First-principles data

formula  space group  system  functional  remark  result
CaAl2SiO6  Cc  N on O's site, site 4a at 0.4 0.09 0.63, in the growth that favours it most  r2SCAN with HSE06 band edges  further charges may be stable  E_form at the VBM (q = 0) 2.35 eV; E_form at the VBM (q = -1) 4.56 eV
cubic ordered Mg0.25Cd0.75O  #215  Mg on the Cd site (Mg_Cd), in the growth that favours it most  r2SCAN with HSE06 band edges  -  E_form at the VBM (q = +2) 0.72 eV
trigonal Rb2TbYO4  #164  Tb on the Rb site (Tb_Rb), in the growth that favours it most  r2SCAN with HSE06 band edges  -  E_form at the VBM (q = +2) -4.28 eV; E_form at the VBM (q = +1) 0.05 eV; E_form at the VBM (q = 0) 4.73 eV; E_form at the VBM (q = -1) 9.80 eV; E_form at the VBM (q = -2) 15.51 eV
BaZnAsF  P4/nmm  La on Ba's site, in the growth that favours it most  r2SCAN with HSE06 band edges  -  E_form at the VBM (q = +1) -0.80 eV; E_form at the VBM (q = 0) 0.20 eV
TiGe2O6  C2/c  Al on Ti's site, in the growth that favours it most  r2SCAN with HSE06 band edges  -  E_form at the VBM (q = -1) 3.34 eV
chalcopyrite CuGaSe2  -  N-for-Se substitution (N_Se), in the growth that favours it most  r2SCAN with HSE06 band edges  -  E_form at the VBM (q = 0) 2.52 eV; E_form at the VBM (q = -1) 2.57 eV
rhombohedral Sr6ScAl(BO3)6  #148  B vacancy (V_B), in the growth that favours it most  r2SCAN with HSE06 band edges  -  E_form at the VBM (q = +2) 0.48 eV; E_form at the VBM (q = +1) 1.29 eV; E_form at the VBM (q = 0) 3.45 eV; E_form at the VBM (q = -1) 5.73 eV; E_form at the VBM (q = -2) 9.01 eV; E_form at the VBM (q = -3) 12.29 eV
cubic ordered In0.75Ga0.25P  #215  Si-for-Ga substitution (Si_Ga), in the growth that favours it most  r2SCAN with HSE06 band edges  -  E_form at the VBM (q = +1) -0.76 eV; E_form at the VBM (q = 0) 0.80 eV
rhombohedral ordered ZnSe0.75S0.25  #160  H interstitial defect (H_i), in the growth that favours it most  r2SCAN with HSE06 band edges  -  E_form at the VBM (q = +1) 0.76 eV; E_form at the VBM (q = 0) 2.91 eV; E_form at the VBM (q = -1) 3.89 eV
Ruddlesden–Popper Ba3Zr2O7  -  Ba vacancy (V_Ba), site 4e at 0 0 0.19, in the growth that favours it most  r2SCAN with HSE06 band edges  -  E_form at the VBM (q = +3) 2.28 eV; E_form at the VBM (q = 0) 4.45 eV; E_form at the VBM (q = -1) 4.61 eV; E_form at the VBM (q = -2) 5.64 eV
tetragonal AgCuGa2Se4  #82  Se self-interstitial (Se_i), in the growth that favours it most  r2SCAN with HSE06 band edges  -  E_form at the VBM (q = +2) 1.75 eV; E_form at the VBM (q = +1) 1.52 eV; E_form at the VBM (q = 0) 1.79 eV; E_form at the VBM (q = -1) 3.98 eV
Ba5V3O12F  P63/m  Cl on O's site, site 12i at 0.09 0.35 0.58, in the growth that favours it most  r2SCAN with HSE06 band edges  further charges may be stable  E_form at the VBM (q = 0) 2.17 eV
Ga2AlN3  Imm2  Mg on Ga's site, in the growth that favours it most  r2SCAN with HSE06 band edges  further charges may be stable  E_form at the VBM (q = 0) 2.13 eV; E_form at the VBM (q = -1) 2.73 eV
tetragonal La2Cu2O2TeS  #99  Cu vacancy (V_Cu), in the growth that favours it most  r2SCAN with HSE06 band edges  -  E_form at the VBM (q = 0) 0.49 eV; E_form at the VBM (q = -1) 0.52 eV
monazite-type SrSeO4  -  H interstitial defect (H_i), in equilibrium with the phases into which the crystal would decompose  r2SCAN with HSE06 band edges  -  E_form at the VBM (q = +1) -1.84 eV; E_form at the VBM (q = 0) 1.55 eV; E_form at the VBM (q = -1) 5.01 eV
orthorhombic BaSi2O2N2  #60  La-for-Ba substitution (La_Ba), in the growth that favours it most  r2SCAN with HSE06 band edges  further charges may be stable  E_form at the VBM (q = +1) -2.74 eV
monoclinic La4N2Se3  #15  Mg-for-La substitution (Mg_La), site 8f at 0.16 0.42 0.57, in the growth that favours it most  r2SCAN+rVV10 with HSE06 band edges  -  E_form at the VBM (q = +3) -0.44 eV; E_form at the VBM (q = +2) 0.17 eV; E_form at the VBM (q = -1) 2.70 eV
orthorhombic Au2(SeO3)2(SeO4)  #36  S-for-O substitution (S_O), site 8b at 0.08 0.04 0.18, in equilibrium with the phases into which the crystal would decompose  r2SCAN+rVV10 with HSE06 band edges  -  E_form at the VBM (q = +1) 5.92 eV; E_form at the VBM (q = 0) 6.81 eV
ScNbO4  Pnc2  Tb on Sc's site, in the growth that favours it most  r2SCAN with HSE06 band edges  further charges may be stable  E_form at the VBM (q = 0) 0.80 eV
triclinic ordered Sb2Se0.75S2.25  #2  S self-interstitial (S_i), in the growth that favours it most  r2SCAN+rVV10 with HSE06 band edges  further charges may be stable  E_form at the VBM (q = +4) -0.84 eV; E_form at the VBM (q = +3) -0.38 eV; E_form at the VBM (q = 0) 0.84 eV; E_form at the VBM (q = -1) 2.73 eV
AsP5  Cm  Si on P's site, site 2a at 0.6 0 0.7, in the growth that favours it most  r2SCAN+rVV10 with HSE06 band edges  -  E_form at the VBM (q = 0) 1.17 eV; E_form at the VBM (q = -1) 1.23 eV
Al4C2SeS  I-4  C vacancy, site 2a at 0 0 0, in the growth that favours it most  r2SCAN with HSE06 band edges  further charges may be stable  E_form at the VBM (q = +3) -0.34 eV; E_form at the VBM (q = +2) -0.63 eV; E_form at the VBM (q = +1) 0.57 eV; E_form at the VBM (q = 0) 2.19 eV
half-Heusler HoPdBi  -  Sb-for-Bi substitution (Sb_Bi), in the growth that favours it most  r2SCAN with HSE06 band edges  -  E_form at the VBM (q = 0) 0.03 eV
tetragonal K5AgO2S  #123  O vacancy (V_O), in the growth that favours it most  r2SCAN+rVV10 with HSE06 band edges  -  E_form at the VBM (q = +1) -0.02 eV; E_form at the VBM (q = 0) 1.28 eV
monoclinic Ag2HgSnTeSe3  #8  Se vacancy (V_Se), site 2a at 0.84 0 0.72, in the growth that favours it most  r2SCAN+rVV10 with HSE06 band edges  further charges may be stable  E_form at the VBM (q = 0) 1.19 eV
hexagonal CdTe  #181  Cd on the Te site (Cd_Te), in the growth that favours it most  r2SCAN+rVV10 with HSE06 band edges  further charges may be stable; From another starting structure this defect rearranged the whole cell, so a lower form exists, its energies are upper limits, and its levels may be wrong  E_form at the VBM (q = +2) 0.23 eV; E_form at the VBM (q = +1) 0.95 eV; E_form at the VBM (q = 0) 1.56 eV; E_form at the VBM (q = -1) 2.87 eV; E_form at the VBM (q = -2) 3.92 eV
β-B2O3  #36  Al-for-B substitution (Al_B), in the growth that favours it most  r2SCAN with HSE06 band edges  -  E_form at the VBM (q = 0) 1.69 eV; E_form at the VBM (q = -3) 24.31 eV; E_form at the VBM (q = -4) 30.62 eV
orthorhombic RuAsP  #31  S-for-P substitution (S_P), in the growth that favours it most  r2SCAN with HSE06 band edges  further charges may be stable  E_form at the VBM (q = +1) -0.33 eV
c-Zr3N4  I-43d  S on N's site, in equilibrium with the phases into which the crystal would decompose  r2SCAN with HSE06 band edges  -  E_form at the VBM (q = +1) 2.40 eV; E_form at the VBM (q = 0) 3.96 eV
bridgmanite (MgSiO3)  -  Si on the Mg site (Si_Mg), in the growth that favours it most  r2SCAN with HSE06 band edges  further charges may be stable  E_form at the VBM (q = +2) -5.23 eV; E_form at the VBM (q = +1) -0.35 eV; E_form at the VBM (q = 0) 5.10 eV; E_form at the VBM (q = -1) 12.27 eV; E_form at the VBM (q = -2) 19.31 eV
MgZnTe2  P-4m2  Mg on Zn's site, in the growth that favours it most  r2SCAN+rVV10 with HSE06 band edges  -  E_form at the VBM (q = 0) -0.05 eV
hexagonal ordered W0.5Mo0.5S2  #187  Nb-for-Mo substitution (Nb_Mo), in the growth that favours it most  r2SCAN+rVV10 with HSE06 band edges  -  E_form at the VBM (q = 0) 0.30 eV; E_form at the VBM (q = -1) 0.39 eV